First-principles data

1. Ca1 F8 Zn3 [Cm, monoclinic]: r²SCAN frequency of the highest polar LO mode 546 cm⁻¹
2. YBiO4 [P2/c]: r²SCAN frequency of the highest polar LO mode 644 cm⁻¹
3. Co2 O9 Sr3 Ta1 [C2, monoclinic]: r2SCAN+U and HSE06 frequency of the highest polar LO mode 850 cm⁻¹
4. Cu1 In1 Se3 Zr1 [Cmcm, orthorhombic]: r²SCAN frequency of the highest polar LO mode 244 cm⁻¹
5. Ag1 F6 Rh1 Zn1 [P-31c, trigonal]: r²SCAN frequency of the highest polar LO mode 551 cm⁻¹
6. As1 Au1 Ba2 [Fm-3m, cubic]: r2SCAN and r2SCAN+rVV10 frequency of the highest polar LO mode 148 cm⁻¹
7. IOF3 [P212121]: r2SCAN and r2SCAN+rVV10 frequency of the highest polar LO mode 848 cm⁻¹
8. C2H14Mn2N2O10P2 [P1]: r2SCAN+U+rVV10 and HSE06 frequency of the highest polar LO mode 3554 cm⁻¹
9. AgInTe2 (silver indium ditelluride) [Pna21, orthorhombic]: r2SCAN and r2SCAN+rVV10 frequency of the highest polar LO mode 182 cm⁻¹